formula; space group; case; functional; remark; result; lab value
Sr4NiGa3; Pmm2, orthorhombic; -; r2SCAN; -; "bare intraband plasma frequency ħω_p 2.64 eV; lowest bare plasma energy over all polarisations 1.81 eV; lowest plasmon frequency 10.48 eV; Q_LSP (−ε′/ε″) at 633 nm 0.32; solar absorptance αs (opaque) 46 %; fraction of daylight transmitted by a 10-nm-thick film 40 %"; -
Mg5CoO6; C2/m; -; r²SCAN+U; -; specific heat at constant volume at 298 K 0.813 kJ/(kg K); -
LaYZr2O7; Imma, orthorhombic; -; HSE06; -; "calculated min. direct gap 5.00 eV; calculated fundamental gap including spin–orbit effects 4.96 eV"; -
MgCd4S5; I-4; -; r²SCAN+rVV10 shifted to the HSE06 gap; -; "long-wavelength index of refraction 2.22; ε_inf 4.94; optical constant n at 589 nm 2.35; zero-frequency electronic birefringence Δn(0) 0.001; birefringence value (Δn) at λ = 589 nm 0.000; energy at which direct absorption first reaches 1 per micrometre 2.60 eV"; -
Cd2Ti4N3; P-3m1; -; r2SCAN; -; B0 155 GPa; -
TaV2SiC4; P3m1, trigonal; -; PET-OMAD-S (machine-learned potential); -; "Voigt–Reuss–Hill shear modulus 75.76 GPa; Young's modulus E in the Hill approximation 202.6 GPa; elastic stiffness c11 333.1 GPa; elastic stiffness c12 150.0 GPa; elastic stiffness c13 139.2 GPa; elastic stiffness c33 338.8 GPa"; -
CaCo6Ge6; Immm; -; r2SCAN; -; "mean atoms-in-molecules (AIM) charge on Ca 1.29 e; mean atoms-in-molecules (AIM) charge on Co -0.09 e; mean atoms-in-molecules (AIM) charge on Ge -0.13 e"; -
Li2PtSb; F-43m; -; r2SCAN; -; "shear modulus G 34.0 GPa; Young's modulus 90.4 GPa; Poisson's ratio 0.33; density ρ 8.75 g/cc; bulk modulus under hydrostatic loading 88.9 GPa; elastic anisotropy (universal index) 3.8"; -
Al5PAs2Sb2; Imm2; -; r2SCAN; -; volume per atom 24.8 A^3/atom; -
Ba2CrSbO6; Fm-3m, cubic; -; r²SCAN+U and HSE06; -; static relative permittivity 16.8; -
Sc2ZnGa3; Fmmm, orthorhombic; -; r2SCAN; -; DOS at the Fermi level 0.44 per eV per atom; -
CrB-type CaSi; Cmcm; -; PBEsol; -; "mean density of states in a window of roughly ±0.2 eV centred on EF 0.479 states/eV per atom; average vF 3.721 10⁵ m/s; Voigt–Reuss–Hill shear modulus 40.97 GPa; Young's modulus E in the Hill approximation 99.09 GPa; Voigt-Reuss-Hill Poisson ratio ν_VRH 0.209; vL (polycrystal) 6.741 km s⁻¹"; -
BiFe2O5; Pbam, orthorhombic; -; r²SCAN+U; -; "density ρ 6.93 g/cc; decomposition energy (negative if stable) 47 meV per atom; total density of states (TDOS) at EF 0.14 per eV per atom"; -
AuNpI6; C2/m, monoclinic; -; r²SCAN+rVV10; -; ΔHf -0.67 eV per atom; -
CsLaSTe; R3m; -; WC; -; calculated direct gap Eg,dir 1.962 eV; -
MgZrIrAl; F-43m, cubic; -; HSE06; -; "calculated largest spacing between adjacent energy levels near the Fermi level 1.459 eV; calculated HOMO-LUMO gap 1.459 eV"; -
BaSe2S; P-421m; -; r²SCAN+SOC; The undoped crystal's own electrons and holes change the coefficient by 10 μV/K or more up to 10¹⁸ per cm³ at 900 K, and the second set's often at heavier doping and lower temperature too. Those values hang on the gap, and on giving electrons and holes the same relaxation time. r2SCAN usually makes a gap too narrow. HSE06 gives these bands a gap of 1.86 eV; "Seebeck coefficient Sa of the undoped material at 600 K -654 uV/K; Seebeck coefficient Sa of the undoped material at 900 K -373 uV/K; Seebeck coefficient along c at zero doping and T = 600 K -627 uV/K; Seebeck coefficient along c at zero doping and T = 900 K -520 uV/K"; -
GeTe2; P63mc, hexagonal; -; HSE06; -; calculated band gap Eg 0.00 eV; GeTe2 (phase not stated): optical gap = 0.81 eV (film, annealed at 120 °C, partly crystallised, Tauc plot)
Cu2Al2Te3S; C2, monoclinic; -; PET-OMat-S (machine-learned potential); -; lowest Γ-point phonon frequency excluding acoustic modes (imaginary reported as negative) 55.43 cm⁻¹; -
SrCaCd2Pb2; P3m1; -; r2SCAN; -; "size of the Ca NMR quadrupolar coupling CQ 0.106 MHz; position of the highest-frequency peak in the calcium NQR spectrum 0.023 MHz"; -
SrMgSn2Se4; P2/m; -; r²SCAN+rVV10; -; "C11 92.3 GPa; C12 31.1 GPa; C13 41.5 GPa; C22 89.0 GPa; C23 41.0 GPa; C33 82.8 GPa"; -
Ba2IClF2; P4mm, tetragonal; -; HSE06; -; calculated band gap Eg 5.61 eV; -
Zr3NbS8; R-3m, rhombohedral; -; r²SCAN+rVV10; -; "C11 136 GPa; C12 23.3 GPa; C13 9.0 GPa; C33 36.4 GPa; C44 5.5 GPa; C14 1.2 GPa"; -
cubic spinel ZnIn2O4; -; neutral Zn vacancy defect, Zn-rich; r2SCAN; -; defect formation enthalpy ΔHf 7.40 eV; -
Hf2ZrNi2Pd2Sb4; Pm, monoclinic; -; r2SCAN; -; "orbital-resolved DOS at EF for Hf 5d (eV⁻¹ per Hf atom) 0.41; orbital-resolved DOS at EF for Zr 4d (eV⁻¹ per Zr atom) 0.46; orbital-resolved DOS at EF for Ni 3d (eV⁻¹ per Ni atom) 0.27; orbital-resolved DOS at EF for Pd 4d (eV⁻¹ per Pd atom) 0.12; orbital-resolved DOS at EF for Sb 5s (eV⁻¹ per Sb atom) 0.012; orbital-resolved DOS at EF for Sb 5p (eV⁻¹ per Sb atom) 0.11"; -
Ba2MgAs2; Cmc21, orthorhombic; positive charge carriers (holes); r²SCAN+SOC; The undoped crystal's own electrons and holes change the coefficient by 10 μV/K or more up to 10¹⁸ per cm³ at 900 K, and the second set's often at heavier doping and lower temperature too. Those values hang on the gap, and on giving electrons and holes the same relaxation time. r2SCAN usually makes a gap too narrow. HSE06 gives these bands a gap of 1.40 eV; "S at carrier concentration 1e+18 cm⁻³ and T = 900 K 637 uV/K; S at carrier concentration 1e+19 cm⁻³ and T = 900 K 451 uV/K; S at carrier concentration 1e+20 cm⁻³ and T = 900 K 262 uV/K; S at carrier concentration 1e+21 cm⁻³ and T = 900 K 109 uV/K"; -
KF·2H2O; Pmc21; Cl on O's site, site 2a at 0 0.3 0.29; r²SCAN+rVV10 with HSE06 band edges; -; "E(+/-) - E_VBM 4.24 eV; E_CBM - E(+/-) 3.03 eV"; -
NbPt4Se8Te2; P3m1, trigonal; at 1 GPa; HSE06+D3(BJ); -; volume per atom 20.0 A^3/atom; -
TiFe4Si3; P4/mmm, tetragonal; -; r2SCAN; -; "DOS-weighted average phonon frequency ωav 309 cm⁻¹; TD derived from the average phonon frequency 593 K; largest gap in the vibrational density of states (VDOS) 0 cm⁻¹; E_ZPE 57.5 meV per atom; specific heat at constant volume at 298 K 0.465 kJ/(kg K)"; -
CaZnRuSi2; I-4m2, tetragonal; -; MACE-MPA-0 (machine-learned potential); without LO-TO splitting; top zone-centre optical mode 356 cm⁻¹; -
stannite Cu2ZnSiTe4; I-42m; S substituting for Te, 1 in 16; optPBE-vdW; doubtful: it includes the strain energy of another functional's geometry; substitution energy -0.63 eV; -
CaLaMgGa; F-43m; -; r2SCAN; -; "bare intraband plasma frequency ħω_p 3.06 eV; lowest plasmon frequency 10.76 eV; Q_LSP (−ε′/ε″) at 633 nm 0.01; solar absorptance αs (opaque) 40 %; fraction of daylight transmitted by a 10-nm-thick film 17 %; average interband ε₂ between 800 and 2500 nm 28"; -